Computed values

r²SCAN+rVV10 gives a cubic K2PdCl6 (111)/rhombohedral Bi2Te3 (0001) junction a work of separation per unit area of 0.22 J m⁻², a d_min (film–substrate) of 3.44 Å and an interface dipole potential step ΔV of 0.60 eV.
r²SCAN+rVV10 gives Fm-3m Au(111) on Pmn21 Cu2CdSiSe4(010) (remark: this method failed a lab check: work of separation) a work of separation per unit area of 0.870 J m⁻².
r²SCAN+rVV10 predicts that Pd(111) on LiGaO2(010) (β-NaFeO2 structure) (remark: this method failed a lab check: a work of adhesion's change between two substrates) has an interface separation energy of 1.35 J m⁻², a work of adhesion (capped at twice the metal surface energy) of 1.35 J m⁻² and a Young's contact angle of 107 degrees.
r²SCAN+rVV10 gives an orthorhombic AlGaN2 (100) [wurtzite (11-20)]/monoclinic HfSe3 (001) junction a work of separation per unit area of 0.39 J m⁻², a d_min (film–substrate) of 2.95 Å and an interface dipole potential step ΔV of 0.68 eV.
r²SCAN+rVV10 gives F-43m InSb(110) on P2/c MgWO4(11-1), fit 3 a work of separation per unit area of 0.383 J m⁻², a d_min (film–substrate) of 2.23 Å and an interface dipole potential step ΔV of -0.281 eV.
r²SCAN+rVV10 gives a tetragonal Th2N2Te (103)/cubic InP (110) junction a work of separation per unit area of 0.920 J m⁻², a d_min (film–substrate) of 1.75 Å and an interface dipole potential step ΔV of -1.25 eV.
r²SCAN+rVV10 gives Fm-3m CaF2(110) on Fd-3m Co3O4(110) a work of separation per unit area of 1.20 J m⁻², a d_min (film–substrate) of 1.96 Å and an interface dipole potential step ΔV of -1.86 eV.
r²SCAN+rVV10 gives a spinel Mg2GeO4 (110)/cubic Rb2Te (110) junction, lattice match 2 a work of separation per unit area of 1.29 J m⁻², a d_min (film–substrate) of 2.64 Å and an interface dipole potential step ΔV of 0.958 eV.
r²SCAN+rVV10 predicts that a cubic TiN (100)/cubic Tl2PtCl6 (100) junction (remark: this method failed a lab check: work of separation) has a work of separation per unit area of 0.521 J m⁻².
r²SCAN+rVV10 predicts that an orthorhombic RbO (011)/cubic GeTe (110) junction, lattice match 2 has a work of separation per unit area of 0.330 J m⁻², a d_min (film–substrate) of 3.56 Å and an interface dipole potential step ΔV of -2.46 eV.
r²SCAN+rVV10 gives a tetragonal LaCuOS (102)/cubic NaCl (100) junction a work of separation per unit area of 0.671 J m⁻², a d_min (film–substrate) of 2.27 Å and an interface dipole potential step ΔV of 0.388 eV.
r²SCAN+rVV10 predicts that a hexagonal MoSe2 (0001)/tetragonal BaTe2 (100) junction has a work of separation per unit area of 0.31 J m⁻², a d_min (film–substrate) of 3.10 Å and an interface dipole potential step ΔV of -0.05 eV.
r²SCAN+rVV10 predicts that a tetragonal CuAlS2 (103)/tetragonal CuInS2 (103) junction has a work of separation per unit interface area of 1.83 J m⁻², a closest approach of atoms across the junction of 2.27 Å and an interfacial dipole shift of -0.05 eV.
r²SCAN+rVV10 gives an α-Ta (110)/thortveitite-type Lu2Si2O7 (110) junction, lattice match 2 (remark: this method failed a lab check: work of separation) a work of separation per unit area of 1.51 J m⁻².
r²SCAN+rVV10 gives a bcc K (100)/trigonal SrSb2O6 (10-12) junction (remark: this method failed a lab check: work of separation) a work of separation per unit area of 1.74 J m⁻².
r²SCAN+rVV10 gives Os(0001) on Al2O3(11−20) (corundum structure) (remark: this method failed a lab check: a work of adhesion's change between two substrates) an interface separation energy of 1.62 J m⁻², a work of adhesion (capped at twice the metal surface energy) of 1.62 J m⁻² and a Young's contact angle of 124 degrees.